Simulation summary

trigonal Sc₂GaAlN₄ [P3m1] was studied in MACE-MPA-0 (machine-learned potential), where its unit cell volume equals 204.5 Å³ and its number of formula units Z equals 2. Within DFT (PBEsol), MnTe [F-43m] is found to have a unit cell volume (Z = 4) of 243.1 Å³. Within DFT (r2SCAN), tetragonal W₄Cu₂Ga₇Al₂Ge [P4̄2m] is found to have a unit cell volume of 231.5 Å³ and a number of atoms in the cell of 16. trigonal RbKNaSb [P3̄m1] was studied in DFT-LDA, where its unit cell volume equals 290.6 Å³, its number of atoms in the cell equals 8 and its volume per atom equals 36.33 Å³. Within DFT (r2SCAN), tetragonal WS₃ [P4/nmm] is found to have a unit cell volume (Z = 2) of 241.2 Å³. Within DFT-LDA, monoclinic Sn₂GeC₃Si₄ [Cm] is found to have a unit cell volume of 317.7 Å³ and a number of formula units Z of 2. orthorhombic NiHfSe₄ [Pnma] was studied in r²SCAN+rVV10, where its unit cell volume (24 atoms) equals 529.2 Å³ and its volume per atom equals 22.05 Å³. Within DFT (r2SCAN), rhombohedral Y₃AlS [R3̄m] is found to have a unit cell volume (hexagonal axes, 15 atoms) of 404.3 Å³. monoclinic Hf₄NbMoC₆ [C2/m] was studied in DFT (r2SCAN), where its unit cell volume (24 atoms) equals 284.4 Å³. Within DFT (PBEsol), Au2AgCu2In [P3m1] is found to have a unit cell volume (6 atoms) of 96.17 Å³. Within DFT (PBEsol), orthorhombic MoCoGe [Pnma] is found to have a unit cell volume of 156.4 Å³ and a number of atoms in the cell of 12. P4Te3 [R-3m] was studied in DFT (r2SCAN), where its unit cell volume (hexagonal axes) equals 492.1 Å³ and its number of formula units Z equals 3. Within MACE-MPA-0 (machine-learned potential), rhombohedral AuCrO₂ [R3̄m] is found to have a unit cell volume (hexagonal axes, 12 atoms) of 153.0 Å³. Within PET-OMat-S (machine-learned potential), Fe2Pd4SeS3 [Cm] is found to have a unit cell volume of 299.2 Å³, a number of atoms in the cell of 20 and a volume per atom of 14.96 Å³. Within DFT (r2SCAN), orthorhombic Pd₃Al₄ [Cmmm] is found to have a unit cell volume (Z = 2) of 213.9 Å³. monoclinic HfTiGe₂ [P2₁/m] was studied in SevenNet-l3i5 (machine-learned potential), where its unit cell volume (8 atoms) equals 139.2 Å³. AuCuSn2 [R3] was studied in PET-OMAD-S (machine-learned potential), where its unit cell volume (hexagonal axes, Z = 9) equals 735.9 Å³. Within GFN1-xTB (tight binding), Al6As5Sb [P-4m2] is found to have a unit cell volume of 267.2 Å³ and a number of formula units Z of 1. monoclinic Hf₂ZrC₂N [P2/m] was studied in DFT (PBEsol), where its unit cell volume equals 145.2 Å³, its number of formula units Z equals 2 and its volume per atom equals 12.10 Å³. alpha-GeSe was studied in rVV10, where its unit cell volume (Z = 4) equals 199.7 Å³. monoclinic HfTiGeSi₃ [C2] was studied in PET-MAD-S 1.6 (machine-learned potential), where its unit cell volume equals 185.5 Å³ and its number of atoms in the cell equals 12. Within DFT (PBE), Heusler TiAlRu2 [Fm-3m] is found to have a unit cell volume (16 atoms) of 225.5 Å³. CdZn3S2Te2 [Pm] was studied in DFT (r2SCAN), where its unit cell volume equals 203.0 Å³, its number of formula units Z equals 1 and its volume per atom equals 25.38 Å³. Within PET-OMat-S (machine-learned potential), B2 ZnY [Pm-3m] is found to have a unit cell volume (Z = 1) of 45.85 Å³.